Crystal, Space group, Functional, Result
tetragonal TiNi₆Ga, "P4/mmm, no. 123", DFT-HSE06, unit cell volume 89.57 Å³; number of atoms in the cell 8
tetragonal Ir₅Pt, "P4/mmm, no. 123", PET-MAD-S 1.6 (machine-learned potential), unit cell volume (6 atoms) 86.62 Å³
PaP, Fm-3m, DFT-r2SCAN, unit cell volume 177.2 Å³; number of formula units Z 4
EuAl3, P63/mmc, DFT-r2SCAN, unit cell volume (24 atoms) 493.0 Å³